Compound & Symmetry & Method & Result \\
\hline
Zn9Cu3Zr & #12 & r2SCAN & unscreened Drude ħω_p 5.03 eV; unscreened plasma energy (minimum over polarisation directions) 4.53 eV; lowest plasmon energy 13.20 eV; plasmonic figure of merit −ε′/ε″ at 633 nm 0.44; solar absorptance α_s (opaque) 35 %; daylight transmittance of a 10 nm film 29 % \\
Ga5ZnIr6 & #65 & r2SCAN & unscreened Drude ħω_p 5.14 eV; lowest plasmon energy 19.89 eV; solar absorptance α_s (opaque) 47 %; daylight transmittance of a 10 nm film 28 %; width of the energy range where the principal components of Re ε differ in sign 0.00 eV; ⟨ε_2^inter⟩ (800–2500 nm) 20 \\
Pd3Rh & #221 & r2SCAN & unscreened Drude ħω_p 6.89 eV; lowest plasmon energy 8.01 eV; plasmonic figure of merit −ε′/ε″ at 633 nm 0.86; solar absorptance α_s (opaque) 24 %; daylight transmittance of a 10 nm film 19 %; ⟨ε_2^inter⟩ (800–2500 nm) 47 \\
GaPd4Ca2As3 & #115 & r2SCAN & unscreened Drude ħω_p 4.41 eV; unscreened plasma energy (minimum over polarisation directions) 3.81 eV; lowest plasmon energy 14.02 eV; plasmonic figure of merit −ε′/ε″ at 633 nm 0.81; solar absorptance α_s (opaque) 38 %; daylight transmittance of a 10 nm film 47 % \\
Rh5Mg2GeB2 & #127 & r2SCAN & unscreened Drude ħω_p 2.87 eV; solar absorptance α_s (opaque) 48 %; daylight transmittance of a 10 nm film 27 %; ⟨ε_2^inter⟩ (800–2500 nm) 32 \\
Ni3AsS & Pmc21 & r2SCAN & unscreened Drude ħω_p 3.17 eV; unscreened plasma energy (minimum over polarisation directions) 2.47 eV; lowest plasmon energy 20.68 eV; plasmonic figure of merit −ε′/ε″ at 633 nm 0.21; solar absorptance α_s (opaque) 42 %; daylight transmittance of a 10 nm film 28 % \\
LiSc2Mg5 & I4/mmm & r2SCAN & unscreened Drude ħω_p 4.90 eV; unscreened plasma energy (minimum over polarisation directions) 4.59 eV; lowest plasmon energy 11.45 eV; plasmonic figure of merit −ε′/ε″ at 633 nm 0.35; solar absorptance α_s (opaque) 36 %; daylight transmittance of a 10 nm film 26 % \\
GaMg2SrSi & #107 & r2SCAN & unscreened Drude ħω_p 4.07 eV; unscreened plasma energy (minimum over polarisation directions) 3.02 eV; lowest plasmon energy 12.50 eV; solar absorptance α_s (opaque) 49 %; daylight transmittance of a 10 nm film 26 %; width of the energy range where the principal components of Re ε differ in sign 0.36 eV \\
In8Pd4La & #139 & r2SCAN & unscreened Drude ħω_p 4.34 eV; unscreened plasma energy (minimum over polarisation directions) 4.13 eV; lowest plasmon energy 12.00 eV; plasmonic figure of merit −ε′/ε″ at 633 nm 0.27; solar absorptance α_s (opaque) 37 %; daylight transmittance of a 10 nm film 22 % \\
SnCuPd4 & #12 & r2SCAN & unscreened Drude ħω_p 6.17 eV; unscreened plasma energy (minimum over polarisation directions) 5.64 eV; plasmonic figure of merit −ε′/ε″ at 633 nm 0.54; solar absorptance α_s (opaque) 33 %; daylight transmittance of a 10 nm film 31 %; width of the energy range where the principal components of Re ε differ in sign 0.00 eV \\
Mn5WNb4 & #123 & r2SCAN & unscreened Drude ħω_p 4.54 eV; unscreened plasma energy (minimum over polarisation directions) 3.85 eV; lowest plasmon energy 11.25 eV; solar absorptance α_s (opaque) 40 %; daylight transmittance of a 10 nm film 10 %; width of the energy range where the principal components of Re ε differ in sign 0.00 eV \\
Ga2Au4Y3 & #12 & r2SCAN & unscreened Drude ħω_p 4.25 eV; unscreened plasma energy (minimum over polarisation directions) 3.57 eV; lowest plasmon energy 12.89 eV; plasmonic figure of merit −ε′/ε″ at 633 nm 0.46; solar absorptance α_s (opaque) 40 %; daylight transmittance of a 10 nm film 36 % \\
GaNi4Sr2Ge3 & #115 & r2SCAN & unscreened Drude ħω_p 4.43 eV; unscreened plasma energy (minimum over polarisation directions) 3.36 eV; lowest plasmon energy 13.93 eV; plasmonic figure of merit −ε′/ε″ at 633 nm 0.75; solar absorptance α_s (opaque) 37 %; daylight transmittance of a 10 nm film 41 % \\
CsCl-type ZnTb & - & r2SCAN & unscreened Drude ħω_p 4.16 eV; lowest plasmon energy 12.82 eV; solar absorptance α_s (opaque) 46 %; daylight transmittance of a 10 nm film 25 %; ⟨ε_2^inter⟩ (800–2500 nm) 20 \\
LaScMgSn2 & I-4m2 & r2SCAN & unscreened Drude ħω_p 2.70 eV; unscreened plasma energy (minimum over polarisation directions) 2.25 eV; lowest plasmon energy 12.89 eV; solar absorptance α_s (opaque) 50 %; daylight transmittance of a 10 nm film 30 %; width of the energy range where the principal components of Re ε differ in sign 0.00 eV \\
Ti2FeAu & P4/mmm & r2SCAN & unscreened Drude ħω_p 4.50 eV; unscreened plasma energy (minimum over polarisation directions) 2.58 eV; lowest plasmon energy 13.63 eV; solar absorptance α_s (opaque) 42 %; daylight transmittance of a 10 nm film 27 %; width of the energy range where the principal components of Re ε differ in sign 0.00 eV \\
AlMn4Hf & #216 & r2SCAN & unscreened Drude ħω_p 2.04 eV; lowest plasmon energy 17.63 eV; plasmonic figure of merit −ε′/ε″ at 633 nm 0.27; solar absorptance α_s (opaque) 38 %; daylight transmittance of a 10 nm film 19 %; ⟨ε_2^inter⟩ (800–2500 nm) 54 \\
TaVAl2 & I4/mmm & r2SCAN & unscreened Drude ħω_p 4.95 eV; unscreened plasma energy (minimum over polarisation directions) 4.33 eV; lowest plasmon energy 17.30 eV; plasmonic figure of merit −ε′/ε″ at 633 nm 0.37; solar absorptance α_s (opaque) 37 %; daylight transmittance of a 10 nm film 28 % \\
RhCo2Nb & #123 & r2SCAN & unscreened Drude ħω_p 4.31 eV; unscreened plasma energy (minimum over polarisation directions) 4.03 eV; lowest plasmon energy 13.87 eV; solar absorptance α_s (opaque) 38 %; daylight transmittance of a 10 nm film 7 %; width of the energy range where the principal components of Re ε differ in sign 0.00 eV \\
BiSn5In4 & #123 & r2SCAN & unscreened Drude ħω_p 8.37 eV; unscreened plasma energy (minimum over polarisation directions) 7.37 eV; lowest plasmon energy 12.27 eV; plasmonic figure of merit −ε′/ε″ at 633 nm 1.4; solar absorptance α_s (opaque) 13 %; daylight transmittance of a 10 nm film 12 % \\
Ru2GeSi & #123 & r2SCAN & unscreened Drude ħω_p 6.23 eV; lowest plasmon energy 23.34 eV; solar absorptance α_s (opaque) 45 %; daylight transmittance of a 10 nm film 31 %; width of the energy range where the principal components of Re ε differ in sign 0.00 eV; ⟨ε_2^inter⟩ (800–2500 nm) 10 \\
Sn5Al2Sr5 & #12 & r2SCAN & unscreened Drude ħω_p 2.34 eV; unscreened plasma energy (minimum over polarisation directions) 1.05 eV; lowest plasmon energy 11.64 eV; solar absorptance α_s (opaque) 49 %; daylight transmittance of a 10 nm film 29 %; width of the energy range where the principal components of Re ε differ in sign 0.32 eV \\
AuNi4Y2Ge3 & #115 & r2SCAN & unscreened Drude ħω_p 4.53 eV; unscreened plasma energy (minimum over polarisation directions) 3.73 eV; lowest plasmon energy 15.18 eV; plasmonic figure of merit −ε′/ε″ at 633 nm 0.19; solar absorptance α_s (opaque) 40 %; daylight transmittance of a 10 nm film 31 % \\
Ag4MgLa3 & #123 & r2SCAN & unscreened Drude ħω_p 3.42 eV; unscreened plasma energy (minimum over polarisation directions) 3.23 eV; lowest plasmon energy 10.73 eV; plasmonic figure of merit −ε′/ε″ at 633 nm 0.40; solar absorptance α_s (opaque) 38 %; daylight transmittance of a 10 nm film 34 % \\